Computed values

GeC (space group No. 166) (+1.2% biaxial strain in the (0001) plane) was studied in HSE06@PBE, where its calculated band gap Eg equals 1.28 eV.
Within PET-MAD-S 1.6 (machine-learned potential), hcp Re (+1.5% biaxial strain in the (10-10) plane) is found to have a lowest q = 0 optical phonon frequency ν_opt (minus sign if imaginary) of 111.5 1/cm.
Within PET-OMAD-S (machine-learned potential), Li2AuSn (space group F-43m) (remark: without LO-TO splitting) is found to have a highest Γ-point phonon frequency of 344 1/cm.
TmAgTe2 (space group P-3m1) was studied in r²SCAN+rVV10 (remark: 4f levels left out), where its calculated band gap Eg equals 0.87 eV.
Within r²SCAN+rVV10, PdMgBiRbO6 (space group No. 149) is found to have a K0 of 56 GPa.
delafossite GaCuO2 was studied in MS2, where its electron effective mass equals 0.48 mₑ.
Within r²SCAN+rVV10 with independent particles and HSE06's gap, at 589 nm, Sn2Cs2BrCl5 (space group No. 14) (gap: HSE06, wavelength: 589, thickness: 500) is found to have a refractive index at 589 nm (for photon energies below the direct gap) of 2.02 and a Δn at 589 nm (for hν < direct Eg) of 0.282.
Within DFT (r2SCAN), IrAs3 (space group Im-3) is found to have an average LTC at 300 K excluding isotope scattering, from r2SCAN Boltzmann transport calculations of 24.74 W/mK and a Γ_4ph/Γ_total of heat-carrying phonons at 300 K (r2SCAN, BTE) of 2 %.
Within r²SCAN+U, Li5Co4O9 (space group P-3m1) is found to have a ΔHf of -1.65 eV atom⁻¹.
1T-Ta2CS2 (space group No. 164) was studied in r²SCAN+rVV10, where its cell volume per atom equals 16.0 Å3/atom.
hexagonal CdO2H2 was studied in r²SCAN+D4, where its ΔHf equals -1.18 eV atom⁻¹. When CdO2H2 (P-3m1) is measured, the formation enthalpy is -560.7 kJ/mol (298.15 K, precipitated).
Within r²SCAN+D4, GaTeCl (space group No. 186) is found to have a mass density of 4.18 g cm⁻³ and an energy relative to competing phases of 28 meV per atom. As measured, GaTeCl (phase not stated) has a density of 4.17 g/cm³.
Within LDA against the same structure, Mg2NbN3 (space group C2/m) (compare: structure) is found to have a relative energy ΔE_LDA with respect to the trial's reported lower-energy structure of -25 meV per atom.
Within r²SCAN+rVV10, naphthalene (C10H8) is found to have a net magnetic moment μ of 0.00 Bohr magnetons per atom.
magnesium hafnium fluoride (MgHfF6) (space group No. 148) was studied in DFT (r2SCAN), where its mass density equals 4.39 g cm⁻³, its energy relative to competing phases equals -10 meV per atom and its cohesive energy per atom equals 5.66 eV atom⁻¹.
barium lead molybdenum oxide (BaPbMo2O8) (space group No. 82) was studied in revTPSS, where its harmonic average of the effective mass of holes over crystal directions equals 2.464 mₑ.
Li4H3I (space group No. 221) was studied in vdW-DF-cx, where its cell volume per atom equals 16.5 Å3/atom.
Within rev-vdW-DF2, a 2D slab of Tl2ClI (space group No. 38) (2 layers) is found to have a cleavage energy Ecl of 0.29 J/m2.
lithium lutetium titanium oxide (LiLuTi2O6) (space group No. 146) was studied in hybrid DFT (HSE06), where its ε∞ equals 4.13, its wavenumber of the lowest optical phonon at the Γ point equals 116 1/cm and its highest zone-centre vibrational frequency including the LO shift equals 815 1/cm.
Within r²SCAN+rVV10, radium lead oxide (Ra3PbO) (space group No. 221) is found to have a cell volume per atom of 35.8 Å3/atom.
Within DFT (PBEsol), a neutral Y-on-Nb antisite in fergusonite YNbO4 (space group C2/c) (24-atom cell) is found to have a net magnetic moment of the simulation cell (spin only) of 2 μ_B and a maximum atom-resolved spin moment of 0.449 μ_B.
Within HSE06@PBE, a 2D slab of Ge5SiAsP5 (space group No. 8) (3 layers) (remark: doubtful) is found to have a surface EA of 4.05 eV.
Within r²SCAN+rVV10, cesium tin arsenide (Cs2SnAs2) (space group No. 72) is found to have a mass density of 4.52 g cm⁻³, an energy relative to competing phases of -42 meV per atom and a cohesive energy per atom of 2.83 eV atom⁻¹.
Within DFT (PBEsol), D022 Pd3Nb (+3.6% shear strain between [001] and [110]) is found to have an electrical resistivity at 300 K of 12.8 uOhm cm.